First-principles data

Formula  Symmetry  Functional  Static dielectric constant
antimony telluride iodide  C2/m, monoclinic  r²SCAN and r²SCAN+rVV10  43
ZnFeRhO$_4$  Imma, orthorhombic  r²SCAN+U, with HSE06's ε∞  13